Ni$_{3}$O$_{6}$Se (#146) by r2SCAN+U → net moment per formula unit 0.00 μB